We ran r²SCAN+rVV10 on trigonal SiP₂N₄S (P3) and found that its volume of the unit cell (48 atoms) is 639.8 Å³. We ran DFT (PBEsol) on Ta5Rh (P4/mmm) and found that its volume of the unit cell is 101.6 Å³ and its number of formula units Z is 1. When monoclinic ReCsN₂F₂ (C2/c) is calculated with DFT (PBEsol), the volume of the conventional unit cell (24 atoms) is 449.8 Å³ and the volume per atom is 18.74 Å³. When tetragonal NiPtNb₂ (I4/mmm) is calculated with DFT (r2SCAN), the volume of the conventional unit cell (8 atoms) is 121.3 Å³. We ran DFT (PBEsol) on rhombohedral Ga₂In₃P₂Sb₃ (R3m) and found that its unit-cell volume (hexagonal axes, 30 atoms) is 856.9 Å³. When hexagonal NiNd₃B₃C₃ (P6₃/m) is calculated with DFT (PBE), the volume of the unit cell (20 atoms) is 372.2 Å³. When wurtzite ZnSe is calculated with DFT (PBEsol), the unit-cell volume is 89.82 Å³, the number of atoms in the cell is 4 and the volume per atom is 22.46 Å³. We ran HSE12s on rhombohedral KNO₃ (R3m) and found that its conventional cell volume (hexagonal axes) is 236.8 Å³ and its number of formula units Z is 3. We ran PET-MAD-S 1.6 (machine-learned potential) on orthorhombic ordered Si₀.₅Ge₀.₅ (Ama2) and found that its unit-cell volume (16 atoms) is 342.4 Å³. We ran r²SCANh on Fe3Al2Si3 (P-1) and found that its volume of the conventional unit cell (16 atoms) is 188.5 Å³. We ran rMS-RPBEl on tetragonal W₂Si (I4/mcm) and found that its unit cell volume (Z = 4) is 173.0 Å³. When tetragonal Al₂BiLaO₆ (I4̄2m) is calculated with DFT (r2SCAN), the unit cell volume (Z = 2) is 215.4 Å³.